Simulation summary

Calculations on CaGeP2O8 (space group C2/m, No. 12) with HSE06 yield an electronic permittivity of 2.79, a refractive index of 1.67, a birefringence of 0.022, a reflectance below the gap of 0.063 and an electronic polarisability of 12.3 Å³ per formula unit. Calculations on ZrNb3P6O24 (space group R3, No. 146) with HSE06 yield an electronic permittivity of 3.32, a refractive index of 1.82, a birefringence of 0.055, a reflectance below the gap of 0.085 and an electronic polarisability of 51.7 Å³ per formula unit. Calculations on Zn2PO4F (space group C2/c, No. 15) with r2SCAN (remark: has imaginary modes) yield an electronic permittivity of 2.96, a refractive index of 1.72, a birefringence of 0.021, a reflectance below the gap of 0.070, an electronic polarisability of 8.27 Å³ per formula unit and a highest polar longitudinal frequency of 1133 cm-1. With r2SCAN, we obtain for cubic monocalcium silicate perovskite an electronic permittivity of 3.55, an ionic permittivity of 16.4, a refractive index of 1.88, a birefringence of 0.000, a reflectance below the gap of 0.094 and an electronic polarisability of 4.99 Å³ per formula unit. As measured, CaSiO3 (amorphous) has a refractive index of 1.628 (at 589 nm, glass). As measured, CaSiO3 (wollastonite, P-1) has a size of the birefringence of 0.0135 (single crystal, average value for the natural mineral). Calculations on PKU-5 (Al4B6O15) with r2SCAN yield an electronic permittivity of 2.58, a lowest optical vibration at Γ of 172 cm⁻¹ and a highest vibration at Γ, with the longitudinal shift of 1499 cm⁻¹. Calculations on beryllium aluminium silicate (Be3Al2Si6O18) (space group P6/mcc, No. 192) with LDA yield an electronic permittivity of 2.54. Calculations on CrAlSbO6 (space group P4_2nm, No. 102) with r2SCAN+U and HSE06 yield an electronic permittivity of 5.00, an ionic permittivity of 13.0, a refractive index of 2.24, a birefringence of 0.064, a reflectance below the gap of 0.146 and an electronic polarisability of 12.2 Å³ per formula unit. Calculations on Ti3O5 (space group P2/c) with r2SCAN+U and PBEsol+U yield an electronic permittivity of 5.77, an ionic permittivity of 14.4, a refractive index of 2.40, a birefringence of 0.067, a reflectance below the gap of 0.170 and an electronic polarisability of 12.8 Å³ per formula unit. In experiments on Ti3O5 (C2/m), the refractive index is 2.32 (at 589 nm, greatest principal value). Calculations on Li2Zr12O25 (space group P1) with HSE06 yield an electronic permittivity of 3.42, a lowest optical vibration at Γ of 30 cm⁻¹ and a highest vibration at Γ, with the longitudinal shift of 944 cm⁻¹. Calculations on Mg3GeTe4 (space group I-42m, No. 121) with HSE06 yield an electronic permittivity of 6.44, a refractive index of 2.54, a birefringence of 0.046, a reflectance below the gap of 0.189 and an electronic polarisability of 42.3 Å³ per formula unit. Calculations on alpha-sodium disulphide with r2SCAN yield an electronic permittivity of 3.48, an ionic permittivity of 3.01, a refractive index of 1.86, a birefringence of 0.418, a reflectance below the gap of 0.091 and an electronic polarisability of 9.62 Å³ per formula unit. With r2SCAN and r2SCAN+rVV10, we obtain for Mg5CaSb4 (space group P-3m1, No. 164) an electronic permittivity of 9.96, an ionic permittivity of 9.93, a refractive index of 3.16, a birefringence of 0.111, a reflectance below the gap of 0.269 and an electronic polarisability of 48.3 Å³ per formula unit. With r2SCAN+U+rVV10 and HSE06, we obtain for VMo2Se2S4 (space group P3m1) an electronic permittivity of 12.5, an ionic permittivity of 0.09, a refractive index of 3.53, a birefringence of 1.740, a reflectance below the gap of 0.312 and an electronic polarisability of 33.0 Å³ per formula unit. Calculations on NbCa5N5 (space group Cm, No. 8) with r2SCAN yield an electronic permittivity of 5.81, an ionic permittivity of 10.1, a refractive index of 2.41, a birefringence of 0.143, a reflectance below the gap of 0.171 and an electronic polarisability of 26.4 Å³ per formula unit.